First-principles data

Sc4FeAl3 (No. 123); PET-OMat-S (machine-learned potential); lowest ω_opt(Γ) (< 0 if imaginary): 94.67 1/cm
Pd2AsO4 (No. 2); r2SCAN; avg. Bader charge (Pd): 1.08 e; avg. Bader charge (As): 1.79 e; avg. Bader charge (O): -0.99 e
BaMg3In3 (No. 59); r2SCAN; worst-axis ρ_0λ: 50.0 ×10⁻¹⁶ Ω m²
Na3LiCoTeO6 (C2); r²SCAN+U; electron eff. mass (11° off the (100) normal): 0.47 m0; m_e* perpendicular to that axis: 0.50 m0
In2BP3O12 (P63/m); r2SCAN; mean onsite force constant of the indium atoms: 284 N/m; mean onsite force constant of the boron atoms: 673 N/m; mean onsite force constant of the phosphorus atoms: 1032 N/m; mean onsite force constant of the oxygen atoms: 390 N/m
cuprite copper(I) oxide, Cd incorporated on the Cu sublattice (Cd(Cu)); HSE06; E(+/0) - E_VBM: 1.27 eV; E_CBM - E(+/0): 0.76 eV; E(0/-) - E_VBM: 1.84 eV; E_CBM - E(0/-): 0.19 eV
CaAg2La (No. 71); HISS; DOS within ~0.4 eV of E_F: 0.634 states/eV per atom
Ba3GeO4 (Pmn21), holes; HSE06 + spin-orbit coupling; (S²σ/τ)_max at T = 300 K: 8.6 ×10¹⁰ W/(m K² s); (S²σ/τ)_max at T = 600 K: 26 ×10¹⁰ W/(m K² s); (S²σ/τ)_max at T = 900 K: 44 ×10¹⁰ W/(m K² s)
YScO4 (No. 8), (010)-plane biaxial strain: -1%; LDA; volume per atom: 11.1 A^3/atom
Hf7ZrO16 (No. 2), H at an interstitial site (H(i)), growth conditions most conducive to defect formation; r²SCAN with HSE06 band edges; formation energy for E_F in the middle of the band gap: 1.07 eV
Ag2Mg5Cd3I18(0001) slab (No. 150); r²SCAN+rVV10; specific surface energy: 0.13 J/m2
Heusler Co2MnGa (No. 225); r²SCAN+DMFT at 600 K with a fixed double counting; magnetic-ion contribution to the states at the poorer edge of the DMFT gap (0 if there is no gap or a wide band sets it): 0.00 %; mean persistent Mn moment (DMFT): 3.26 μB
CrRuO4 (P2/c); r²SCAN+U; maximum on-site magnetic moment: 2.25 μB; saturation magnetisation μ_0M_s: 0.00 T; energy advantage of parallel spin alignment over the best alternative arrangement: -221 meV per magnetic atom
magnesium cyanamide (No. 166); r2SCAN; electron effective mass in the ab plane: 1.1 m0; electron effective mass along c: 0.77 m0
Ag6Au5Sn (No. 71); r2SCAN; occupation n_5p per Sn atom: 3.0; band center ε_5p − E_F of occupied Sn states: -3.80 eV
As2TeS2 (No. 14); r²SCAN+rVV10; formation energy: -0.09 eV/atom